Calculated properties

r2SCAN+SOC predicts that hole transport in La2MgPtO6 (space group R-3, #148) has a Seebeck coefficient at 300 K (doping 1e+18 per cm³) of 722 μV/K, a Seebeck coefficient at 300 K (doping 1e+19 per cm³) of 523 μV/K, a Seebeck coefficient at 300 K (doping 1e+20 per cm³) of 326 μV/K and a Seebeck coefficient at 300 K (doping 1e+21 per cm³) of 142 μV/K. r2SCAN+U gives K2NaNpCl6 (space group P21/c, #14) a magnetisation of 0.16 T. r2SCAN+rVV10 gives La5InS4 (space group I4/m, #87) a mean Bader charge (La) of 1.55 e, a mean Bader charge (In) of -1.64 e and a mean Bader charge (S) of -1.53 e. optB88-vdW predicts that L12 Pt3Ag (space group Pm-3m) (-1% uniaxial strain along [110]) has a lowest optical phonon at the zone centre (negative if imaginary) of 114.6 cm⁻¹. r2SCAN+rVV10 with HSE06 band edges gives Co(0001) on PbF2(110) (fluorite structure) an electron barrier of 2.20 eV. r2SCAN+U+rVV10 predicts that KAg2MnCl6 (space group P1) has a states at the Fermi level of 0.19 per eV per atom. DFT (r2SCAN) predicts that Ag3Cu4F12 (space group I4/mmm, #139) has a computed band gap of 0.00 eV. CCSD(T) embedded in RPA+ gives Ti migration by the interstitial mechanism in SiC (3C, charge +4) (remark: this method missed its lab check) a migration barrier (in all three dimensions) of 3.75 eV. DFT (r2SCAN) predicts that MgCr4Se8 (space group F-43m, #216) (remark: metallic, and in good metals electrons carry most of the heat) has a bulk over shear modulus of 2.60, a longitudinal sound speed of 3.93 km/s, a transverse sound speed of 1.98 km/s, a mean sound speed of 2.22 km/s, a Debye temperature of 236 K and a minimum lattice thermal conductivity of 0.56 W/(m K). DFT (r2SCAN) predicts that CrIrPt (space group I4mm) has a largest spin moment within a sphere of 2.44 μB. r2SCAN+rVV10 predicts that Rb6NbP4 (space group P63mc) has a magnetisation of 0.029 T and a spin polarisation at Fermi level of -99 %. DFT (r2SCAN) predicts that Sc5CuGa4 (space group P4/mmm) has a shear modulus of 39.8 GPa, a Young's modulus of 103 GPa, a Poisson ratio of 0.30, a density of 5.14 g/cm³, a hydrostatic bulk modulus of 86.1 GPa and a universal anisotropy index of 3.8.